Calculated properties

Calculations on Ba3FeIr2O9 [P63/mmc] with HSE06 hybrid DFT yield a calculated bandgap Eg for a single spin orientation of 4.05 eV.

With HSE06 hybrid DFT, we obtain for K₂Al(IO₃)₆ [#148] a calculated bandgap Eg for a single spin orientation of 4.77 eV.